Calculated properties

Q: What does r2SCAN + spin-orbit coupling give for ZrTe (space group P-6m2, no. 187) (remark: The undoped crystal's own electrons and holes change the coefficient by 10 μV/K or more up to 10²⁰ per cm³ at 300 K, up to 10²⁰ at 600 K and up to 10²¹ at 900 K, and the second set's often at heavier doping and lower temperature too. Those values hang on the overlap, and on giving electrons and holes the same relaxation time. r2SCAN can close a real gap. HSE06 gives these bands no gap)?
A: The undoped Seebeck coefficient (a, 300 K) is 29 μV/K, the undoped Seebeck coefficient (a, 600 K) is 41 μV/K, the undoped Seebeck coefficient (a, 900 K) is 34 μV/K, the undoped Seebeck coefficient (c, 300 K) is 49 μV/K, the undoped Seebeck coefficient (c, 600 K) is 43 μV/K and the undoped Seebeck coefficient (c, 900 K) is 12 μV/K.

Task: estimate the r²SCAN result for CaZn11Si (space group C2/m).
Answer: plasma frequency 5.53 eV, rms Fermi velocity 9.27 ×10⁵ m/s, resistivity times mean free path 16.0 ×10⁻¹⁶ Ω m², lowest plasma frequency 4.94 eV, highest plasma frequency 6.55 eV and resistivity times mean free path along best axis 11.9 ×10⁻¹⁶ Ω m²

Task: estimate the optB86b-vdW result for MoWN4 (space group P-6m2, no. 187) (m/n superlattice, m = 2, n = 2).
Answer: volume 9.5 Å³/atom

Q: What does r²SCAN give for Co2FeGa (space group P4/mmm, no. 123)?
A: The site moments (Co) is 1.32 μB, the site moments (Fe) is 2.98 μB and the site moments (Ga) is -0.08 μB.

Q: What does r²SCAN give for HfMn3Rh4 (space group Im-3m, no. 229)?
A: The unscreened plasma energy of free electrons is 4.33 eV, the lowest plasmon is 22.42 eV, the plasmonic quality −ε1/ε2 at 633 nm is 0.02, the sunlight absorbed by an opaque piece is 44 %, the daylight through a 10 nm film is 27 % and the mean interband ε2 from 800 to 2500 nm is 27.

Task: estimate the HSE result for Y2NBi (space group P4/nmm) (-1% biaxial strain in the (110) plane).
Answer: volume 22.8 Å³/atom

Q: What does r²SCAN give for Mg4In4Ga (space group I4/mmm, no. 139)?
A: The field gradient Vzz (Mg) is -0.09 ×10²¹ V/m², the field gradient's asymmetry (Mg) is 0.08, the quadrupole coupling size (Mg) is 0.419 MHz, the highest NQR line (Mg) is 0.125 MHz, the field gradient Vzz (In) is 4.26 ×10²¹ V/m² and the field gradient's asymmetry (In) is 0.10.

Task: estimate the r2SCAN with HSE06 band edges result for an O interstitial in Mg3ZnO4 (space group Cm, no. 8).
Answer: transition level above valence band (+1/0) 0.89 eV, transition level below conduction band (+1/0) 3.43 eV, transition level above valence band (0/-1) 2.94 eV, transition level below conduction band (0/-1) 1.38 eV, transition level above valence band (-1/-2) 3.14 eV and transition level below conduction band (-1/-2) 1.18 eV

Q: What does r2SCAN+rVV10 give for Y5RhTe4 (space group I4/mmm, no. 139)?
A: The permittivity at 633 nm (ε1) is 5.4 and the permittivity at 633 nm (ε2) is 4.8.

Q: What does r²SCAN give for MgHfYAg (space group P4mm, no. 99)?
A: The density is 7.207 g/cm³, the mean distance to the nearest neighbour is 3.010 Å, the lattice constant a is 3.280 Å, the lattice constant c is 8.558 Å and the mean distance from the Y site to its 12 nearest neighbours is 3.360 Å.

Task: estimate the r²SCAN result for Sc2Co5SiB2 (space group P4/mbm, no. 127).
Answer: mean Bader charge (Sc) 1.53 e, mean Bader charge (Co) -0.39 e, mean Bader charge (Si) 0.03 e and mean Bader charge (B) -0.57 e

Task: estimate the HSE result for BaBi2As2 (space group R-3m, no. 166).
Answer: calculated band gap 0.00 eV

Q: What does r²SCAN give for Sr2AgAu (space group P21/m)?
A: The states at Fermi level with spin-orbit coupling is 0.62 per eV per atom.

Task: estimate the r2SCAN, against HSE06's band edges result for interstitial H in chalcopyrite MgSnP2.
Answer: defect's donor level, below the conduction-band bottom 0.59 eV, defect's deepest level, from the nearer band edge 0.59 eV, defect's acceptor level, above the valence-band top 1.51 eV and formation energy of interstitial H⁺ at the valence-band top 0.35 eV

Task: estimate the r²SCAN result for a (100) slab of C15b CaMgNi4 (outermost layer 2 Ni, subsurface Mg).
Answer: work function 4.22 eV

Q: What does r2SCAN+U shifted to the HSE06 gap give for CoB2O4 (space group C2/c)?
A: The refractive index at 589 nm (perpendicular to the ab plane) is 1.80, the refractive index at 589 nm (along b) is 1.83 and the refractive index at 589 nm (along a) is 1.83.

Q: What does r²SCAN give for Sr2LaPt4Ga3 (space group P-4m2)?
A: The states at Fermi level with spin-orbit coupling is 0.63 per eV per atom.

Q: What does r2SCAN+rVV10 shifted to the HSE06 gap give for Rb2CuAlP2 (space group Ibam, no. 72)?
A: The calculated onset above band gap is 0.57 eV, the onset of direct absorption at 10 per μm is 2.69 eV, the direct absorption at 589 nm is 0.83 per μm and the efficiency of an ideal solar cell 0.5 μm thick by direct absorption is 14.9 %.

Task: estimate the MACE-MPA-0 (machine-learned potential) result for Ga4Al2AsSb5 (space group C2, no. 5) ((001) plane strained biaxially by -0.5%).
Answer: volume 28.5 Å³/atom

Task: estimate the PET-MAD-S 1.6 (machine-learned potential) result for K3In2I5 (space group C2/m, no. 12).
Answer: lowest optical phonon at the zone centre (negative if imaginary) 27.13 cm⁻¹

Task: estimate the r²SCAN result for TlPuTeO6 (space group C2/m, no. 12).
Answer: net moment 0.00 μB/atom

Q: What does GGA-PBEsol give for Sn3Hg3Se5Te (space group P4mm, no. 99)?
A: The energy of formation is -0.27 eV/atom.

Task: estimate the r²SCAN result for Ta3VC2As2 (space group P3m1, no. 156).
Answer: states at the Fermi level per eV per atom of its element (Ta 5d) 0.44, states at the Fermi level per eV per atom of its element (V 3d) 1.04, states at the Fermi level per eV per atom of its element (C 2p) 0.074, states at the Fermi level per eV per atom of its element (As 4s) 0.014 and states at the Fermi level per eV per atom of its element (As 4p) 0.15

Q: What does r²SCAN give for MgAu5Ge (space group P4/mmm, no. 123)?
A: The interband ε2 (0.5 eV) is 55, the interband ε2 (0.75 eV) is 33, the interband ε2 (1 eV) is 28, the interband ε2 (1.25 eV) is 29, the interband ε2 (1.5 eV) is 23 and the interband ε2 (2 eV) is 11.